DFT results

- LiGdHg10Se4S8 [P1]: r²SCAN+rVV10 conventional cell volume 635.5 Å³, number of atoms in the cell 24
- Ga5As3Sb2 [R3m]: PBEsol conventional cell volume (hexagonal axes) 750.7 Å³, number of formula units Z 3
- orthorhombic GaAl2P2N [Imm2, no. 44]: vdW-DF conventional cell volume 215.2 Å³, number of formula units Z 2, volume per atom 17.93 Å³
- trigonal GeBi2Ga2S7 [P-3m1, no. 164]: rVV10 conventional cell volume 272.9 Å³, number of formula units Z 1, volume per atom 22.74 Å³